When tetragonal AgSn4 intermetallic in P4/nbm, No. 125 is calculated with r²SCAN, the interband contribution to ε_2 at 3 eV is 13 and the interband contribution to ε_2 at 5 eV is 2.9. We ran r²SCAN on Ba3In4 in Immm and found that its DOS at E_F is 0.13 per eV per atom. When tetragonal francium platinum oxide (Fr3PtO4) in I4/mmm, No. 139 is calculated with HSE06, the calculated E_gap is 2.00 eV. We ran r²SCAN on a neutral O vacancy defect in hexagonal BaCdOPo in P6_3mc, No. 186 (32-atom simulation cell) and found that its maximum change in position of a host atom is 0.626 Å. We ran r2SCAN+rVV10 with HSE06 band edges on a film of monoclinic Al2O3(100) on tetragonal CuInTe2(001) and found that its band offset VBM(Al2O3) − VBM(CuInTe2) is -2.40 eV and its band offset CBM(Al2O3) − CBM(CuInTe2) is 3.41 eV. When an O vacancy defect in corundum-type indium(III) oxide is calculated with r2SCAN with HSE06 band edges (remark: further charges may be stable), the full width at half maximum of the emission band at 300 K for hole capture at charge +1 is 0.52 eV. We ran r2SCAN+rVV10 on orthorhombic CaSO4(001) covered by hexagonal La(0001) (remark: this method failed a lab check: work of separation) and found that its work of separation is 0.65 J m⁻². When tetragonal PbHg4S3Te2 in I4/mmm, No. 139 is calculated with PBEsol, the atomic volume is 24.3 A^3/atom. When amorphous Zr63Hf32La5 oxide is calculated with r2SCAN+rVV10 (remark: a learned potential made the glass), the mass density (ρ) is 6.80 g/cc. When hexagonal SbTeCl in P6_3mc, No. 186 is calculated with r2SCAN+rVV10, the minimum antimony–chlorine bond distance d_min is 2.93 Å and the minimum antimony–tellurium bond distance d_min is 2.95 Å. When Nb4CrRu3 in P4/mmm is calculated with r²SCAN, the bare intraband plasma frequency ħω_p is 4.43 eV, the smallest principal Drude plasma energy ħω_p is 3.60 eV, the lowest-energy plasmon is 10.70 eV, the solar energy absorption of an opaque layer is 38 %, the T_vis of a 10 nm film is 14 % and the spectral width of the hyperbolic regime is 0.00 eV. We ran r2SCAN+U on cubic strontium nickel palladium oxide (SrNi3Pd4O12) in Im-3, No. 204 and found that its minimum nickel–oxygen bond distance d_min is 1.95 Å, its minimum palladium–oxygen bond distance d_min is 2.01 Å and its minimum strontium–oxygen bond distance d_min is 2.70 Å.